Calculated properties

Within PBEsol+DMFT at 600 K with a fixed double counting, paramagnetic, SrSm3Mn4O12 [Pm] (double counting: fixed, bands: pbesol, kelvin: 600) (remark: 4f levels left out; 4f moments left out) is found to have a paramagnet's gap by DMFT of 0.0 eV, a paramagnet's largest lasting local moment along one axis by DMFT of 3.59 μB and a largest instantaneous local moment along one axis by DMFT of 3.76 μB.
CaCoC [P42/mmc] (double counting: fixed, bands: r2scan, kelvin: 600) was studied in r2SCAN+DMFT at 600 K with a fixed double counting, paramagnetic, where its paramagnet's gap by DMFT equals 0.0 eV, its paramagnet's largest lasting local moment along one axis by DMFT equals 0.90 μB and its largest instantaneous local moment along one axis by DMFT equals 1.52 μB.
HfCoSi [Pnma] was studied in r2SCAN+DMFT at 600 K with a fixed double counting, paramagnetic, where its paramagnet's gap by DMFT equals 0.0 eV, its mass enhancement by DMFT equals 1.21, its electronic heat capacity coefficient γ by DMFT, per formula unit equals 6.0 mJ/(mol K²), its instantaneous local moment by DMFT equals 1.371 μB and its lasting local moment by DMFT equals 0.16 μB.
ThRu2Ge2 [I4/mmm] was studied in r2SCAN+DMFT at 600 K with a fixed double counting, paramagnetic, where its paramagnet's gap by DMFT equals 0.0 eV, its mass enhancement by DMFT equals 1.06, its electronic heat capacity coefficient γ by DMFT, per formula unit equals 4.8 mJ/(mol K²), its largest instantaneous local moment along one axis by DMFT equals 1.45 μB and its paramagnet's largest lasting local moment along one axis by DMFT equals 0.03 μB.
Within PBEsol+DMFT at 600 K with a fixed double counting, paramagnetic, CrOs2Rh2 [R-3m] (double counting: fixed, bands: pbesol, kelvin: 600) is found to have a paramagnet's gap by DMFT of 0.0 eV, a lasting local moment by DMFT of 2.41 μB and an instantaneous local moment by DMFT of 3.07 μB.
Within PBEsol+DMFT at 600 K with U = 4.9 eV and a fixed double counting, paramagnetic, Sr4Ti3VN8 [P4mm] (u: 4.9, double counting: fixed, bands: pbesol, kelvin: 600) is found to have a paramagnet's gap by DMFT of 0.0 eV, a mass enhancement by DMFT of 2.13, an electronic heat capacity coefficient γ by DMFT, per formula unit of 11.3 mJ/(mol K²), a paramagnet's largest lasting local moment along one axis by DMFT of 0.62 μB and a largest instantaneous local moment along one axis by DMFT of 1.68 μB.
Dy2OsGa3 [P63/mmc] was studied in PBEsol+DMFT at 600 K with a fixed double counting, paramagnetic (remark: 4f levels left out; 4f moments left out), where its paramagnet's gap by DMFT equals 0.0 eV, its mass enhancement by DMFT equals 1.03, its electronic heat capacity coefficient γ by DMFT, per formula unit equals 6.1 mJ/(mol K²), its instantaneous local moment by DMFT equals 1.528 μB and its lasting local moment by DMFT equals 0.00 μB.
Zr3Co3GeSi2 [P-62m] (double counting: fixed, bands: pbesol, kelvin: 600) was studied in PBEsol+DMFT at 600 K with a fixed double counting, paramagnetic, where its paramagnet's gap by DMFT equals 0.0 eV, its mass enhancement by DMFT equals 1.56, its electronic heat capacity coefficient γ by DMFT, per formula unit equals 32.0 mJ/(mol K²), its paramagnet's largest lasting local moment along one axis by DMFT equals 0.44 μB and its largest instantaneous local moment along one axis by DMFT equals 1.50 μB.